compound	symmetry	method	electron band mass [m0]
strontium zinc oxide Sr3Zn2O5	Immm	HSE06	0.36
cesium titanium chloride CsTiCl5	Imm2	r2SCAN+rVV10	13.00